Simulation summary

rhombohedral BaBiO₃ (barium bismuth oxide) in R3, Se substitutional on Bi (site 2 of 2), substituted fraction x = 1/8 | mBEEF | net spin moment of the cell: 0.999 μB | largest spin moment on one atom: 0.178 μB
zircon-type YVO₄, Pt substitutional on vanadium, dopant: Pt, 25% | LDA+U | net spin moment of the cell: 1 μB | largest spin moment on one atom: 0.425 μB
K3H2F in I4/mmm, O substituting for F, 1 in 9 | LDA | net spin moment of the cell: 0.999 μB | largest spin moment on one atom: 0.642 μB
orthorhombic Mg₃CdSn₂O₈ (magnesium cadmium tin oxide) in Imm2, neutral Cd on the Sn site, 28-atom supercell | AM05 (remark: doubtful: the moment doesn't fit the electron count, so bands are partly filled on this k-mesh) | net spin moment of the cell: 1.721 μB | largest spin moment on one atom: 0.247 μB
Cs2HfBrI5 in I4mm, neutral H interstitial, 36-atom cell | AM05 (remark: doubtful) | net spin moment of the cell: 1 μB
tetragonal Rb₂MnCl₄ (rubidium manganese chloride) in I4/mmm, I substitutional on Cl (next to 1 Mn), substituted fraction x = 1/16 | LDA | net spin moment of the cell: 0.000 μB | largest spin moment on one atom: 4.293 μB
Ca3SbBr3 in Pm-3m, neutral Br-on-Sb antisite, 28-atom cell | PBEsol | net spin moment of the cell: 0.005 μB | largest spin moment on one atom: 0.000 μB
trigonal In₃Ga₃As₂Sb₄ in P3m1, Cd substitutional on In (site 1 of 3), substituted fraction x = 1/9 | PBEsol (remark: doubtful) | net spin moment of the cell: 0.332 μB | largest spin moment on one atom: 0.043 μB
trigonal SnGeSSe₃ in P3m1, Sb substitutional on Ge (next to 6 Se), substituted fraction x = 1/6 | r2SCANh (remark: doubtful) | net spin moment of the cell: 0.500 μB | largest spin moment on one atom: 0.057 μB
cubic Bi₄Ge₃O₁₂ in I4̄3d, Ag substitutional on Ge, substituted fraction x = 1/6 | PBEsol | net spin moment of the cell: 1 μB | largest spin moment on one atom: 0.083 μB
monoclinic ScGa₂AlN₄ (scandium gallium aluminum nitride) in Pm, Hf substitutional on Sc, substituted fraction x = 1/4 | PBEsol (remark: doubtful) | net spin moment of the cell: 0.512 μB | largest spin moment on one atom: 0.068 μB
trigonal MoVTe₄ (molybdenum vanadium telluride) in P3̄m1, neutral Te monovacancy (site 4 of 4), 36-atom supercell | r2SCAN (remark: doubtful: the moment doesn't fit the electron count, so bands are partly filled on this k-mesh) | net spin moment of the cell: 8.108 μB | largest spin moment on one atom: 1.268 μB
rhombohedral Ba₂CuO₂F in R3̄m, neutral Ba monovacancy, 42-atom supercell | HSE06 | net spin moment of the cell: 2 μB
orthorhombic SbN₂F₅ in Immm, C substitutional on N, substituted fraction x = 1/8 | r2SCAN+D3(BJ)-ATM (remark: doubtful: the cell isn't fully relaxed) | net spin moment of the cell: 1 μB | largest spin moment on one atom: 0.291 μB
monoclinic CaCrF₅ (calcium chromium fluoride) in C2/c, Br substitutional on F (site 2 of 3), substituted fraction x = 1/20 | optPBE-vdW | net spin moment of the cell: 12 μB | largest spin moment on one atom: 2.792 μB
trigonal Mg₂SiO₄ in P3̄m1, Be substitutional on Si, substituted fraction x = 1/6 | HSE06 | net spin moment of the cell: 2 μB
monoclinic Ca₃V₂O₈ (calcium vanadium oxide) in C2/m, Sn substitutional on vanadium, substituted fraction x = 1/8 | WC | net spin moment of the cell: 1 μB | largest spin moment on one atom: 0.740 μB
Cd2Zn3Te5 in Cm, neutral H interstitial, 30-atom cell | PBEsol+D3(BJ) | net spin moment of the cell: 1 μB
rhombohedral InGaZnO₄ (indium gallium zinc oxide) in R3m, Cd substitutional on In, substituted fraction x = 1/4 | r2SCAN+rVV10 | net spin moment of the cell: 1 μB | largest spin moment on one atom: 0.151 μB
monoclinic CaSb₂O₄ in C2/m, neutral Li interstitial, 28-atom supercell | LDA | net spin moment of the cell: 1 μB | largest spin moment on one atom: 0.119 μB
trigonal Ta₂VO₆ (tantalum vanadium oxide) in P3̄1m, neutral O monovacancy, 27-atom supercell | TM (remark: doubtful: the cell isn't fully relaxed) | net spin moment of the cell: 9 μB | largest spin moment on one atom: 2.472 μB
scheelite-type CaWO₄, Y substitutional on Ca, dopant: Y, 12.5% | SCAN+rVV10 | net spin moment of the cell: 1 μB | largest spin moment on one atom: 0.327 μB
rhombohedral Mg₃RuO₆ (magnesium ruthenium oxide) in R3̄, Fe substitutional on Ru (site 2 of 2), substituted fraction x = 1/4 | HISS | net spin moment of the cell: 8 μB | largest spin moment on one atom: 3.003 μB